r²SCAN+rVV10 run on C₂₂H₂₈F₂O₉ [C2] finished: bulk over shear modulus = 2.53, longitudinal sound speed = 3.88 km/s, transverse sound speed = 1.97 km/s, mean sound speed = 2.21 km/s, Debye temperature = 318 K, minimum lattice thermal conductivity = 1.0 W/(m K)